First-principles data

formula	space group	theory	cell volume V (hexagonal axes) [Å³]	number of formula units Z
rhombohedral In2B3As2Sb3	R3m, #160	DFT (LDA)	625.1	3